Computed values

intermetallic MnFe$_3$ [#223] | r²SCAN | density of states at the Fermi level 0.35 per eV per atom
intermetallic Y$_4$NiPt$_3$ [#6] | r²SCAN | density of states at the Fermi level 0.61 per eV per atom
intermetallic SrAgBi [#62] | r2SCAN+rVV10 | density of states at the Fermi level 0.009 per eV per atom
Zr$_6$RhSb$_2$ (zirconium rhodium antimonide) [#189] | r²SCAN | density of states at the Fermi level 0.63 per eV per atom
intermetallic Cu$_2$TiSn [#194] | r²SCAN | density of states at the Fermi level 0.32 per eV per atom
intermetallic Ba$_2$Au$_4$InBi$_3$ [#115] | r2SCAN+rVV10 | density of states at the Fermi level 0.33 per eV per atom
SrAg2InSe4 [I-42m] | r2SCAN+rVV10 | density of states at the Fermi level 0.24 per eV per atom
intermetallic Ca$_6$CuAg$_3$ [#11] | r²SCAN | density of states at the Fermi level 0.66 per eV per atom